Simulation summary

RuIr₂ (space group I4/mmm, no. 139) | r²SCAN | theoretical energy gap including spin-orbit interaction 0.00 eV